First-principles data

Compound & Space group & Functional & Logarithmic average phonon frequency ω$_{log}$ [meV] & London penetration depth λ$_L$ in the clean limit [nm] & Coherence length ξ of the defect-free superconductor [nm] & Twice the first moment of the Eliashberg function α²F(ω) [meV²] \\
\hline
cubic BaSmAl$_4$ & F-43m, no. 216 & PBEsol & 14.0 & 60 & 524 & 166 \\